DFT results

Mg2TaO3 [P-3m1] by PBEsol → E_f -2.34 eV per atom
CaAg2O4 [Pbcm] by r2SCAN → E_f -1.07 eV per atom
As4P7 [C2/c] by vdW-DF3-opt2 → E_f 0.07 eV per atom
VRh3In2 [P4/mmm] by r2SCAN → E_f -0.46 eV per atom
LaNi [Cmcm] by RPBE → E_f -0.33 eV per atom [expt.: formation enthalpy = -49.6 kJ/mol (CrB type)]
BaCaPd2O5 [P2_1/m] by r2SCAN → E_f -1.68 eV per atom
Cs2Cu3HfF12 [R-3m] by r2SCAN+U → E_f -2.80 eV per atom
BaRh3Ge2 [P6/mmm] by PBEsol → E_f -0.69 eV per atom